Simulation summary

## CsRbTl<sub>2</sub>Br<sub>4</sub> (P2/m)
r2SCAN+rVV10 results
cell volume: 317.4 Å³
number of formula units Z: 1

## In<sub>4</sub>AsSb<sub>3</sub> (I-42m)
PBEsol results
cell volume V: 526.7 Å³
number of atoms in the cell: 16
volume per atom: 32.92 Å³

## Sr<sub>3</sub>Mn<sub>2</sub>AmO<sub>8</sub> (Amm2)
r2SCAN+U results
cell volume V: 365.1 Å³
number of formula units Z: 2

## K<sub>4</sub>PdTeSe<sub>4</sub> (Pmmm)
r2SCAN+rVV10 results
cell volume: 285.3 Å³
number of atoms in the cell: 10
volume per atom: 28.53 Å³

## LiPtNiGa (F-43m)
HSE06 results
unit cell volume: 199.9 Å³
number of formula units Z: 4

## ZrNiCu<sub>2</sub> (P4/mmm)
r²SCAN results
unit-cell volume (4 atoms): 56.44 Å³

## AuBe<sub>2</sub> (Fd-3m)
r²SCAN results
cell volume V (Z = 8): 262.8 Å³

## In<sub>6</sub>AlN<sub>2</sub>As<sub>5</sub> (Cm)
PBE results
cell volume V: 690.4 Å³
number of formula units Z: 2

## Zn<sub>3</sub>Ti<sub>4</sub>Mo<sub>3</sub>O<sub>20</sub> (P2/c)
r2SCANh results
unit-cell volume: 633.0 Å³
number of atoms in the cell: 60
volume per atom: 10.55 Å³

## Ag<sub>2</sub>Au<sub>3</sub>In (C2)
PBEsol results
conventional cell volume: 209.4 Å³
number of atoms in the cell: 12

## awaruite (Ni<sub>3</sub>Fe)
r²SCAN results
unit cell volume (4 atoms): 43.36 Å³

## NaBrF<sub>4</sub> (I4/mcm)
r²SCAN results
unit cell volume (Z = 4): 339.8 Å³

## ZrAuCu<sub>2</sub> (Pmm2)
WC results
conventional cell volume: 61.99 Å³
number of atoms in the cell: 4

## CuFe2O4 (Fd-3m)
PET-OMat-S (machine-learned potential) results
unit cell volume (Z = 8): 612.3 Å³

## rock-salt KBr (Fm-3m)
PBE+D3(BJ) results
conventional cell volume: 282.8 Å³
number of formula units Z: 4

## LaRhO3 (Pnma)
rev-vdW-DF2 results
unit cell volume (20 atoms): 251.0 Å³